First-principles data

Formula	Symmetry	System	Theory	Remark	Result
Ba2 O6 Ru1 Sr1	#87	(001) plane strained biaxially by -1.5%	DFT-r2SCAN	not the ground state	softest optical mode frequency at q = 0 (negative if unstable) 75.20 cm-1
Na1 Sc1 Te2	#166	-	PBEsol, with HSE06's band energies	not converged	hole transport lifetime τ$_{tr}$ 20 fs; c-axis hole mobility (tetragonal, trigonal or hexagonal crystal) 26 cm²/Vs; hole mobility μ$_{h}$ along the most favorable axis, calculated with full matrix elements 160 cm²/Vs; hole weighted mobility μ$_{w}$ (mobility × DOS mass^(3/2)) 36 cm²/Vs; in-plane hole mobility (ab plane of a tetragonal, trigonal or hexagonal crystal) 160 cm²/Vs; ambipolar carrier mobility 70.6 cm²/Vs